Calculated properties

Compound & Symmetry & Theory & Result \\
\hline
Rb$_{2}$KHg$_{3}$F$_{12}$ & C2/m, No. 12 & r²SCAN & cell volume 677.9 Å³; number of atoms in the cell 36 \\
K$_{2}$AgRhCl$_{6}$ & P-3m1, No. 164 & r2SCAN+rVV10 & conventional cell volume (Z = 1) 262.4 Å³ \\
Na2MgZnN2 & P-4m2 & r²SCAN & cell volume (6 atoms) 77.58 Å³ \\
1T'-TaTe2 & C2/m & PBE+D3(BJ) & volume of the unit cell (Z = 6) 453.9 Å³; volume per atom 25.22 Å³ \\
W$_{2}$Mo & P4/mmm, No. 123 & r²SCAN & unit cell volume 94.86 Å³; number of atoms in the cell 6 \\
Cd$_{2}$Fe$_{2}$Ta$_{2}$O$_{9}$ & P-3c1, No. 165 & PBE+U & unit cell volume (30 atoms) 376.5 Å³ \\
BaHf$_{2}$TiN$_{4}$ & R-3m, No. 166 & r²SCAN & unit cell volume (hexagonal axes, Z = 3) 310.3 Å³ \\
GeSi3O8 & P2/m & SevenNet-l3i5 (machine-learned potential) & unit cell volume (12 atoms) 100.8 Å³ \\